Calculated properties

1. FeMo2Te4 (#1): r²SCAN+rVV10 N_3d(EF) of Fe in states/(eV·Fe atom) 0.19, N_4d(EF) of Mo in states/(eV·Mo atom) 0.15, N_5s(EF) of Te in states/(eV·Te atom) 0.004, N_5p(EF) of Te in states/(eV·Te atom) 0.13
2. Mn5Si3-type Y5Si3: r²SCAN N_4d(EF) of Y in states/(eV·Y atom) 0.71, N_3p(EF) of Si in states/(eV·Si atom) 0.075
3. Nb2CS2 (R-3m): r²SCAN+rVV10 N_4d(EF) of Nb in states/(eV·Nb atom) 0.42, N_2p(EF) of C in states/(eV·C atom) 0.14, N_3p(EF) of S in states/(eV·S atom) 0.28
4. Ta4AuAlC2 (#187): r²SCAN N_5d(EF) of Ta in states/(eV·Ta atom) 0.53, N_5d(EF) of Au in states/(eV·Au atom) 0.13, N_3p(EF) of Al in states/(eV·Al atom) 0.080, N_2p(EF) of C in states/(eV·C atom) 0.048
5. La2Rh4GaSb3 (#115): r²SCAN N_5p(EF) of Sb in states/(eV·Sb atom) 0.33
6. Mn2Au5 (C2/m): r²SCAN N_3d(EF) of Mn in states/(eV·Mn atom) 0.24, N_5d(EF) of Au in states/(eV·Au atom) 0.047
7. Ta2Ru5AlB2 (P4/mbm): r²SCAN N_5d(EF) of Ta in states/(eV·Ta atom) 0.44, N_4d(EF) of Ru in states/(eV·Ru atom) 0.46, N_3p(EF) of Al in states/(eV·Al atom) 0.090, N_2p(EF) of B in states/(eV·B atom) 0.074
8. CoMnRuO6 (#102): r²SCAN+U N_3d(EF) of Co in states/(eV·Co atom) 0.079, N_3d(EF) of Mn in states/(eV·Mn atom) 0.055, N_4d(EF) of Ru in states/(eV·Ru atom) 0.48, N_2p(EF) of O in states/(eV·O atom) 0.089
9. Y5RuGe2 (#62): r²SCAN N_4d(EF) of Y in states/(eV·Y atom) 0.63, N_4d(EF) of Ru in states/(eV·Ru atom) 0.20, N_4s(EF) of Ge in states/(eV·Ge atom) 0.011, N_4p(EF) of Ge in states/(eV·Ge atom) 0.16
10. RhPt3 (Pm-3m): r²SCAN N_4d(EF) of Rh in states/(eV·Rh atom) 1.84, N_5d(EF) of Pt in states/(eV·Pt atom) 1.17
11. NiRuPt14 (Amm2): r²SCAN N_3d(EF) of Ni in states/(eV·Ni atom) 0.77, N_4d(EF) of Ru in states/(eV·Ru atom) 1.23, N_5d(EF) of Pt in states/(eV·Pt atom) 1.30
12. Th6Mn23-type Lu6Fe23 (Fm-3m): r²SCAN N_5d(EF) of Lu in states/(eV·Lu atom) 0.35, N_4f(EF) of Lu in states/(eV·Lu atom) 0.003, N_3d(EF) of Fe in states/(eV·Fe atom) 0.21
13. LaZn5 (#191): r²SCAN N_5d(EF) of La in states/(eV·La atom) 0.81, N_4f(EF) of La in states/(eV·La atom) 0.11, N_3d(EF) of Zn in states/(eV·Zn atom) 0.007
14. Y3PtTe (#11): r²SCAN+rVV10 N_4d(EF) of Y in states/(eV·Y atom) 0.86, N_5d(EF) of Pt in states/(eV·Pt atom) 0.073, N_5s(EF) of Te in states/(eV·Te atom) 0.005, N_5p(EF) of Te in states/(eV·Te atom) 0.064
15. Sc3Hf4ZrN8 (#166): r²SCAN N_3d(EF) of Sc in states/(eV·Sc atom) 0.31, N_5d(EF) of Hf in states/(eV·Hf atom) 0.37, N_4d(EF) of Zr in states/(eV·Zr atom) 0.57, N_2p(EF) of N in states/(eV·N atom) 0.083
16. Nb5H4 (#87): r²SCAN N_4d(EF) of Nb in states/(eV·Nb atom) 0.32, N_1s(EF) of H in states/(eV·H atom) 0.011